According to r²SCAN+rVV10, melt-quenched amorphous SiO2-B2O3-CaO (22.2 mol% CaO and 11.1 mol% B2O3, balance SiO2) (remark: a learned potential made the glass) has a mean bond length of 1.799 Å and a formation energy of -2.960 eV/atom.

According to DFT-PBEsol, a (11-20) slab of V4InC2Sb (P-6m2) (4.6 Å thick layer) has a density of states within about 0.2 eV of the Fermi level of 0.774 states/eV per atom.

According to DFT-r2SCAN, Bi2MgZrO6 (R3) has a mean on site force constant (Bi) of 184 N/m, a mean on site force constant (Mg) of 144 N/m, a mean on site force constant (Zr) of 362 N/m and a mean on site force constant (O) of 156 N/m.

According to DFT-r2SCAN, NiPd8Al2 (Immm) has a states at the Fermi level per eV per atom of its element (Ni 3d) of 1.24, a states at the Fermi level per eV per atom of its element (Pd 4d) of 0.38 and a states at the Fermi level per eV per atom of its element (Al 3p) of 0.30.